Computed values

We ran r2SCAN on CuAg9 in P4/mmm and found that its formation energy is 0.03 eV atom⁻¹. When La3NiRh2Sn3 in P-62m is calculated with r2SCAN, the formation energy is -0.85 eV atom⁻¹. When C13H18ClNO in P-1 is calculated with r2SCAN+rVV10, the formation energy is -0.14 eV atom⁻¹. We ran HSE06 on Be2Si3CN4 in P-4m2 and found that its formation energy is -1.07 eV atom⁻¹.